Computed values

| Formula | Symmetry | System | Theory | Remark | Result |
|---|---|---|---|---|---|
| Ti(0001) [P6$_3$/mmc]/CdSe(110) [F$\bar{4}$3m] stack | - | - | r2SCAN+rVV10 | this method failed a lab check: work of separation | interface separation energy 2.34 J m⁻² |
| monoclinic NiTi$_2$O$_2$(PO$_4$)$_2$ | P2$_1$/c | - | r2SCAN+U and HSE06 | - | frequency of the highest polar LO mode 1232 cm⁻¹ |
| orthorhombic BaPb$_3$Te$_4$ | Cmmm | - | r2SCAN+rVV10 | - | principal component of the electric field gradient at the barium site -0.98 ×10²¹ V/m²; asymmetry parameter of the electric field gradient at Ba 0.17; magnitude of e²qQ/h at the Ba site 5.58 MHz; maximum barium nuclear quadrupole resonance (NQR) frequency 2.80 MHz |
| monoclinic XeC$_2$O$_4$F$_2$ | C2/m | -4.5% biaxial strain parallel to (100), zero out-of-plane strain | rVV10 | - | computed direct gap E$_g$,dir 3.062 eV |
| orthorhombic Mn$_4$P$_2$O$_9$ | Pnma | - | PBEsol+SOC | - | net spin moment 1.3 Bohr magnetons per atom |
| Mg(10$\bar{1}$0) [P6$_3$/mmc]/TiSe(10$\bar{1}$0) [P6$_3$/mmc] stack | - | - | r2SCAN+rVV10 | - | interface separation energy 0.922 J m⁻²; shortest distance across the interface 2.58 Å; work function difference (Mg minus TiSe) -0.252 eV |
| trigonal SrMgIn$_2$Ga$_2$ | P$\bar{3}$m1 | - | r2SCAN meta-GGA | - | formation energy per atom -0.3 eV per atom |
| monoclinic Cs$_2$CaHg$_2$Se$_4$ | C2/m | - | HSE06 hybrid DFT | - | computed minimum vertical gap between the valence and conduction bands 1.95 eV; computed electronic band gap E$_g$ with SOC included 1.81 eV; computed lowest direct energy gap with spin–orbit effects 1.81 eV |
| EuSc3S6 | P21/m | - | r2SCAN meta-GGA | - | atomic volume 21 Å3/atom |
| orthorhombic BaPbGeO$_4$ | P2$_1$2$_1$2$_1$ | - | r2SCAN meta-GGA | - | elastic constant C$_{44}$ 33.3 GPa; elastic constant C$_{55}$ 33.5 GPa; elastic constant C$_{66}$ 29.7 GPa |
| orthorhombic Sr$_2$ZnP$_2$ | Cmc2$_1$ | - | r2SCAN+SOC | - | S$_{undoped}$(600 K) -226 μV K⁻¹; S$_{undoped}$(900 K) -196 μV K⁻¹ |
| tetragonal ordered Sn$_{0.5}$Ge$_{0.5}$O$_2$ | I$\bar{4}$m2 | +2% biaxial strain parallel to (001) | DFT (PBEsol) | - | lowest zone-center optical phonon frequency (negative if imaginary) 105.9 cm⁻¹; orientation-averaged phonon thermal conductivity at room temperature 6.317 W/mK; c-axis phonon thermal conductivity κ$_{ph}$ at room temperature 5.946 W/mK; mean phonon thermal conductivity κ$_{ph}$ at room temperature, excluding phonon-isotope scattering 6.365 W/mK |
| trigonal In$_2$S | P$\bar{3}$m1 | - | r2SCAN meta-GGA | - | formation energy per atom -0.4 eV per atom |
| monoclinic Cs$_2$N$_2$F | C2/m | - | DFT (PBEsol) | - | formation energy per atom -1.2 eV per atom |
| orthorhombic RbPtPaS$_3$ | Cmcm | - | HSE06 hybrid DFT | - | computed minimum vertical gap between the valence and conduction bands 1.42 eV; computed electronic band gap E$_g$ with SOC included 1.26 eV; computed lowest direct energy gap with spin–orbit effects 1.31 eV |
| rhombohedral Mg$_2$AuAl$_3$ | R$\bar{3}$m | - | vdW-DF-cx | - | average DOS within approximately ±0.2 eV of the Fermi level 0.400 states/eV per atom |
| tetragonal Sc$_2$Hf$_2$Sn$_2$C | I4/mmm | - | r2SCAN meta-GGA | - | g(E$_F$) 0.71 per eV per atom |
| a-Ta$_{0.9}$Zn$_{0.1}$O$_{2.35}$ gate dielectric on 4H-SiC | - | - | r2SCAN with hybrid band edges | a learned potential made the glass | valence band offset (hole barrier) 2.098 eV |
| monoclinic TlBi$_5$S$_8$ | Cm | - | r2SCAN+rVV10 | - | atomic volume 29 Å3/atom |
| Ti6Nb2N8Te | Cmmm | - | r2SCAN meta-GGA | - | formation energy with respect to competing phases 126 meV atom⁻¹; D(E$_F$) 0.42 per eV per atom |
| Cu2MgSiS4 | I-42m | Al on Si's site, in the growth that favours it most | r2SCAN with HSE06 band edges | - | defect formation energy at mid-gap -0.02 eV |
| rhombohedral SiAsTe$_3$ | R$\bar{3}$ | point defect Vac$_\text{Si}$, under the most favorable growth conditions for the defect | r2SCAN+rVV10 with HSE06 band edges | - | formation energy at the VBM for charge state -4 2.24 eV |
| trigonal WMo$_2$Se$_4$S$_2$ | P3m1 | - | r2SCAN+rVV10 | - | E(VB) − E(VB−1) 0.09 eV |
| tetragonal Sr$_2$Cu$_2$MgO$_2$Se$_2$ | I4/mmm | P = 16 GPa | revTPSS | - | computed electronic band gap 2.0 eV |